Simulation summary

formula  symmetry  case  theory  remark  result
orthorhombic Cu₂RbBr₃  Cmcm  n-type carriers  r2SCAN with spin–orbit coupling  -  maximum S²σ/τ at 300 K 2.3 ×10¹⁰ W/(m K² s); maximum S²σ/τ at 600 K 6.4 ×10¹⁰ W/(m K² s); maximum S²σ/τ at 900 K 11 ×10¹⁰ W/(m K² s)
tetragonal gallium orthoniobate  I4̄  n-type carriers  HSE06 with spin–orbit coupling  -  maximum S²σ/τ at 600 K 18 ×10¹⁰ W/(m K² s); maximum S²σ/τ at 900 K 22 ×10¹⁰ W/(m K² s)
tetragonal Sr₂Sb  I4/mmm  holes in the valence band  HSE06 with spin–orbit coupling  -  maximum S²σ/τ at 300 K 4.2 ×10¹⁰ W/(m K² s); maximum S²σ/τ at 600 K 2.9 ×10¹⁰ W/(m K² s); maximum S²σ/τ at 900 K 2.9 ×10¹⁰ W/(m K² s)
Cu2CdSnSe2S2  C2  electrons  HSE06 with spin–orbit coupling  -  maximum power factor per unit relaxation time (PF/τ) for Seebeck magnitudes ≥ 100 μV/K at 900 K 6.6 ×10¹⁰ W/(m K² s)
Na3PaF8  I4/mmm  electrons  r2SCAN with spin–orbit coupling  The electrons are so heavy that they may hop rather than move in bands, which the calculation assumes  maximum S²σ/τ at 300 K 1.1 ×10¹⁰ W/(m K² s); maximum S²σ/τ at 600 K 0.60 ×10¹⁰ W/(m K² s); maximum S²σ/τ at 900 K 0.41 ×10¹⁰ W/(m K² s)
orthorhombic Ga₂BaO₃S  Imm2  holes in the valence band  HSE06 with spin–orbit coupling  The holes are so heavy that they may hop rather than move in bands, which the calculation assumes  maximum S²σ/τ at 300 K 7.8 ×10¹⁰ W/(m K² s); maximum S²σ/τ at 600 K 5.7 ×10¹⁰ W/(m K² s); maximum S²σ/τ at 900 K 6.5 ×10¹⁰ W/(m K² s)
rhombohedral Sr₆YAlB₆O₁₈  R3̄  n-type carriers  HSE06 with spin–orbit coupling  -  maximum S²σ/τ at 300 K 2.9 ×10¹⁰ W/(m K² s); maximum S²σ/τ at 600 K 7.9 ×10¹⁰ W/(m K² s); maximum S²σ/τ at 900 K 14 ×10¹⁰ W/(m K² s)
orthorhombic AuLaBaSe₂S  Cmcm  holes in the valence band  HSE06 with spin–orbit coupling  -  maximum S²σ/τ at 300 K 6.3 ×10¹⁰ W/(m K² s); maximum S²σ/τ at 600 K 21 ×10¹⁰ W/(m K² s); maximum S²σ/τ at 900 K 36 ×10¹⁰ W/(m K² s)
BaP4Te2  Pnma  holes  r2SCAN with spin–orbit coupling  The undoped crystal's own electrons and holes change the coefficient by 10 μV/K or more up to 10¹⁸ per cm³ at 900 K, and the second set's often at heavier doping and lower temperature too. Those values hang on the gap, and on giving electrons and holes the same relaxation time. r2SCAN usually makes a gap too narrow. HSE06 gives these bands a gap of 1.64 eV  maximum S²σ/τ at 300 K 11 ×10¹⁰ W/(m K² s); maximum S²σ/τ at 600 K 16 ×10¹⁰ W/(m K² s); maximum S²σ/τ at 900 K 16 ×10¹⁰ W/(m K² s)
Ga2S3  Imm2  holes  HSE06 with spin–orbit coupling  -  maximum S²σ/τ at 300 K 11 ×10¹⁰ W/(m K² s); maximum S²σ/τ at 600 K 29 ×10¹⁰ W/(m K² s); maximum S²σ/τ at 900 K 42 ×10¹⁰ W/(m K² s)
orthorhombic ZnMgS₂  Pmn2₁  holes in the valence band  HSE06 with spin–orbit coupling  -  maximum power factor per unit relaxation time (PF/τ) for Seebeck magnitudes ≥ 100 μV/K at 300 K 11 ×10¹⁰ W/(m K² s)
scheelite-type rubidium perrhenate  -  n-type carriers  HSE06 with spin–orbit coupling  -  maximum S²σ/τ at 300 K 5.6 ×10¹⁰ W/(m K² s); maximum S²σ/τ at 600 K 11 ×10¹⁰ W/(m K² s); maximum S²σ/τ at 900 K 12 ×10¹⁰ W/(m K² s)